First-principles data

compound; space group; method; remark; barrier to splitting adsorbed NH3 in r2SCAN [eV]; barrier to splitting gaseous NH3 in r2SCAN [eV]; transition-state energy for splitting NH3 in r2SCAN [eV]
orthorhombic LaCu5Si3 (113) surface; Cmcm, orthorhombic; r²SCAN; on (113), next to Cu and La; 1.30; 0.27; 0.268